Y3P2S (No. 71) by r²SCAN => Y-4d N(E_F) per eV per Y atom 0.38, P-3p N(E_F) per eV per P atom 0.074, S-3p N(E_F) per eV per S atom 0.052
TaNb5Mo6 (No. 71) by r²SCAN => Ta-5d N(E_F) per eV per Ta atom 0.36, Nb-4d N(E_F) per eV per Nb atom 0.37, Mo-4d N(E_F) per eV per Mo atom 0.54
niobium disulphide (NbS2) (No. 166) by r2SCAN+rVV10 => Nb-4d N(E_F) per eV per Nb atom 1.37, S-3p N(E_F) per eV per S atom 0.24
Hf4AuPN2 (No. 187) by r²SCAN => Hf-5d N(E_F) per eV per Hf atom 0.39, Au-5d N(E_F) per eV per Au atom 0.088, P-3p N(E_F) per eV per P atom 0.071, N-2p N(E_F) per eV per N atom 0.071
CaMg3In2 (No. 12) by r²SCAN => Ca-3d N(E_F) per eV per Ca atom 0.43, In-5s N(E_F) per eV per In atom 0.067, In-5p N(E_F) per eV per In atom 0.37
CuSn3As4 (Pmn21) by r2SCAN+rVV10 => Cu-3d N(E_F) per eV per Cu atom 0.060, Sn-5s N(E_F) per eV per Sn atom 0.15, Sn-5p N(E_F) per eV per Sn atom 0.17, As-4s N(E_F) per eV per As atom 0.044, As-4p N(E_F) per eV per As atom 0.23
MgRh2Si (No. 225) by r²SCAN => Rh-4d N(E_F) per eV per Rh atom 0.31, Si-3p N(E_F) per eV per Si atom 0.22
Cr5Se8 (No. 12) by r²SCAN => Cr-3d N(E_F) per eV per Cr atom 0.14, Se-4p N(E_F) per eV per Se atom 0.22
NpSn3 (No. 221) by r²SCAN => Np-6d N(E_F) per eV per Np atom 0.33, Np-5f N(E_F) per eV per Np atom 0.96, Sn-5s N(E_F) per eV per Sn atom 0.061, Sn-5p N(E_F) per eV per Sn atom 0.29
Cu4ZnSi (No. 63) by r²SCAN => Cu-3d N(E_F) per eV per Cu atom 0.10, Zn-3d N(E_F) per eV per Zn atom 0.008, Si-3p N(E_F) per eV per Si atom 0.56
Ba2Pt6GaB (No. 166) by r²SCAN => Ba-5d N(E_F) per eV per Ba atom 0.25, Pt-5d N(E_F) per eV per Pt atom 0.26, Ga-4s N(E_F) per eV per Ga atom 0.049, Ga-4p N(E_F) per eV per Ga atom 0.27, B-2p N(E_F) per eV per B atom 0.63
Pd4Pt4Ag (No. 139) by r²SCAN => Pd-4d N(E_F) per eV per Pd atom 1.28, Pt-5d N(E_F) per eV per Pt atom 1.65, Ag-4d N(E_F) per eV per Ag atom 0.21
Y3AlC (Pm-3m) by r²SCAN => Y-4d N(E_F) per eV per Y atom 0.13, Al-3p N(E_F) per eV per Al atom 0.059, C-2p N(E_F) per eV per C atom 0.011
YSc2Cu3 (No. 123) by r²SCAN => Y-4d N(E_F) per eV per Y atom 0.73, Sc-3d N(E_F) per eV per Sc atom 0.77, Cu-3d N(E_F) per eV per Cu atom 0.099
BaPt2Ga2 (No. 129) by r²SCAN => Ba-5d N(E_F) per eV per Ba atom 0.43, Pt-5d N(E_F) per eV per Pt atom 0.31, Ga-4s N(E_F) per eV per Ga atom 0.081, Ga-4p N(E_F) per eV per Ga atom 0.48
BaNiPdSb2 (No. 119) by r²SCAN => Ba-5d N(E_F) per eV per Ba atom 0.40, Ni-3d N(E_F) per eV per Ni atom 0.71, Pd-4d N(E_F) per eV per Pd atom 0.25, Sb-5s N(E_F) per eV per Sb atom 0.038, Sb-5p N(E_F) per eV per Sb atom 0.37
NbV2Pt (No. 131) by r²SCAN => Nb-4d N(E_F) per eV per Nb atom 0.57, V-3d N(E_F) per eV per V atom 1.12, Pt-5d N(E_F) per eV per Pt atom 0.35
Zr2Te3 (C2/c) by r2SCAN+rVV10 => Zr-4d N(E_F) per eV per Zr atom 1.07, Te-5s N(E_F) per eV per Te atom 0.005, Te-5p N(E_F) per eV per Te atom 0.16
BaPd3Si (Imma) by r²SCAN => Ba-5d N(E_F) per eV per Ba atom 0.25, Pd-4d N(E_F) per eV per Pd atom 0.23, Si-3p N(E_F) per eV per Si atom 0.75
TaPt8 (No. 139) by r²SCAN => Ta-5d N(E_F) per eV per Ta atom 0.21, Pt-5d N(E_F) per eV per Pt atom 0.87
HfZn3 (No. 63) by r²SCAN => Hf-5d N(E_F) per eV per Hf atom 0.85, Zn-3d N(E_F) per eV per Zn atom 0.012
NbMoPd4 (No. 47) by r²SCAN => Nb-4d N(E_F) per eV per Nb atom 0.87, Mo-4d N(E_F) per eV per Mo atom 1.20, Pd-4d N(E_F) per eV per Pd atom 0.29
Cs4RbU3O12 (No. 229) by r²SCAN => U-6d N(E_F) per eV per U atom 0.019, U-5f N(E_F) per eV per U atom 0.28, O-2p N(E_F) per eV per O atom 0.73
Y4ZnSe2 (No. 12) by r2SCAN+rVV10 => Y-4d N(E_F) per eV per Y atom 0.88, Zn-3d N(E_F) per eV per Zn atom 0.015, Se-4p N(E_F) per eV per Se atom 0.072
Pd4Cu2Zn3 (P-3m1) by r²SCAN => Pd-4d N(E_F) per eV per Pd atom 0.15, Cu-3d N(E_F) per eV per Cu atom 0.13, Zn-3d N(E_F) per eV per Zn atom 0.007
Mn3Ni4Ga (No. 139) by r²SCAN => Mn-3d N(E_F) per eV per Mn atom 0.19, Ni-3d N(E_F) per eV per Ni atom 0.37, Ga-4s N(E_F) per eV per Ga atom 0.054, Ga-4p N(E_F) per eV per Ga atom 0.32
Fe6CoPt (No. 166) by r²SCAN => Fe-3d N(E_F) per eV per Fe atom 0.31, Co-3d N(E_F) per eV per Co atom 0.41, Pt-5d N(E_F) per eV per Pt atom 0.19
YRhBi (No. 216) by r²SCAN => Y-4d N(E_F) per eV per Y atom 0.91, Rh-4d N(E_F) per eV per Rh atom 0.97, Bi-6s N(E_F) per eV per Bi atom 0.016, Bi-6p N(E_F) per eV per Bi atom 0.78
HfRhCu (Cmcm) by r²SCAN => Hf-5d N(E_F) per eV per Hf atom 0.95, Rh-4d N(E_F) per eV per Rh atom 0.24, Cu-3d N(E_F) per eV per Cu atom 0.18
Ti2VCu (P4/mmm) by r²SCAN => Ti-3d N(E_F) per eV per Ti atom 0.90, V-3d N(E_F) per eV per V atom 0.46, Cu-3d N(E_F) per eV per Cu atom 0.19
Hf2TiFe3 (No. 123) by r²SCAN => Hf-5d N(E_F) per eV per Hf atom 0.14, Ti-3d N(E_F) per eV per Ti atom 0.25, Fe-3d N(E_F) per eV per Fe atom 0.33
K5TeO6 (No. 12) by r²SCAN => Te-5s N(E_F) per eV per Te atom 0.00, Te-5p N(E_F) per eV per Te atom 0.001, O-2p N(E_F) per eV per O atom 1.44